formula	symmetry	theory	result
half-Heusler BiMgLi	-	PBEsol	lowest optical phonon at the zone centre (negative if imaginary) 200.4 cm⁻¹; mean linear thermal expansion coefficient at 300 K 17.10 10⁻⁶/K; mean Grüneisen parameter at 300 K 1.160; heat capacity at constant pressure at 300 K 70.95 J/(mol K); entropy at 298.15 K 105.18 J/(mol K)
Mg4HfPt5	P4/mmm	r²SCAN	cohesive energy 5.09 eV/atom; states at Fermi level 0.39 per eV per atom; unenhanced Sommerfeld coefficient 9.1 mJ/(mol K²); density 12.88 g/cm³; formation energy with spin-orbit coupling -0.897 eV/atom
ZnCuRhBa	R3m, no. 160	r²SCAN	energy above hull 13 meV/atom; cohesive energy 3.50 eV/atom; states at Fermi level 0.48 per eV per atom; unenhanced Sommerfeld coefficient 4.56 mJ/(mol K²); density 6.79 g/cm³
CoMg2La	Cmcm, no. 63	r²SCAN	energy above hull 107 meV/atom; cohesive energy 3.03 eV/atom; states at Fermi level 0.50 per eV per atom; unenhanced Sommerfeld coefficient 4.72 mJ/(mol K²); density 4.46 g/cm³